Compound; Symmetry; Functional; Result
strontium manganese nitride Sr4MnN4; Pnma, No. 62; HSE06; computed electronic band gap 1.86 eV
Zr6CuBi2 intermetallic; P-62m, No. 189; r2SCAN; D(EF) 0.76 per eV per atom
BaMg intermetallic; Imma, No. 74; r2SCAN; "spectral width of the indefinite-permittivity range 0.00 eV; average interband ε₂ between 800 and 2500 nm 26"
LaMg2AgAu4 intermetallic; R-3m, No. 166; r2SCAN; average interband ε₂ between 800 and 2500 nm 39